DFT results

LuScPtAu [F-43m]
functional: r2SCAN meta-GGA
hyperbolic bandwidth: 0.00 eV
chroma C*: 24
CIE 1976 lightness (L*): 73
CIELAB a*: 6
colour coordinate b*: 23
minimum plasma energy over polarizations: 6.25 eV